DFT-r2SCAN predicts that Rb5Au2Te (I4/mcm) has an electrons per atom (filled shells, Te 5p) of 5.3 and a band centre from the Fermi level (filled shells, Te 5p) of -2.72 eV. DFT-HSE06 predicts that Pb4CdSe2Te3 (R3m) has a calculated band gap of 1.0 eV.